Computed values

r2SCAN+U with independent particles and r2SCAN+U's gap, at long wavelengths run on Ti₄O₇ (P1, No. 1), gap: own, wavelength: 589, thickness: 30 finished: long-wave refractive index by independent particles = 3.03, long-wave birefringence by independent particles = 0.520